DFT results

CdHg₃O₄ (Pm)
functional: rev-vdW-DF2
volume of the conventional unit cell: 126.0 Å³
number of formula units Z: 1

Sr₂Ca(BO₃)₂ (C2/m)
functional: HSE06
unit cell volume: 277.4 Å³
number of atoms in the cell: 22

TaNbRu3 (Cmcm)
functional: LDA
unit cell volume (Z = 4): 301.8 Å³

MgZnS₂ (I4̄2d)
functional: r²SCAN
unit-cell volume: 337.6 Å³
number of formula units Z: 4

WSeS (P3̄m1)
functional: PET-OMat-S+D3(BJ) (machine-learned potential)
unit-cell volume (Z = 4): 225.3 Å³

SnSiO₄ (I4₁/a)
functional: mBEEF
volume of the unit cell: 233.1 Å³
number of formula units Z: 4
volume per atom: 9.712 Å³

Y₄ZnC₂S (P6̄m2)
functional: r²SCAN
unit cell volume (Z = 1): 162.0 Å³

YFe2Zn (R3m)
functional: PET-OMat-S (machine-learned potential)
cell volume V (hexagonal axes): 207.1 Å³
number of atoms in the cell: 12

In₃Ga₄N₄As₃ (R3m)
functional: r²SCAN
unit cell volume (hexagonal axes, Z = 3): 750.4 Å³
volume per atom: 17.87 Å³

Sc₄PtIn₃ (P4/mmm)
functional: PBEsol
volume of the conventional unit cell: 164.8 Å³
number of atoms in the cell: 8

CsCu₃ZrS₄ (C222₁)
functional: r²SCAN+rVV10
unit cell volume: 775.4 Å³
number of atoms in the cell: 36
volume per atom: 21.54 Å³

Ta₆C₅ (C2/m)
functional: vdW-DF3-opt2
unit-cell volume: 262.8 Å³
number of atoms in the cell: 22
volume per atom: 11.95 Å³

MgSb₂Se₄ (C2/m)
functional: r²SCAN+rVV10
unit-cell volume: 396.9 Å³
number of atoms in the cell: 14

BaCaTi₂O₆ (Fm3̄m)
functional: PBEsol
cell volume V: 478.2 Å³
number of formula units Z: 4

Pb₂Ti₂O₅S (Amm2)
functional: PW91
volume of the unit cell: 317.3 Å³
number of formula units Z: 2

Ca₂Mg₂PAsI₂ (P2/m)
functional: HISS+SOC
conventional cell volume: 224.7 Å³
number of atoms in the cell: 8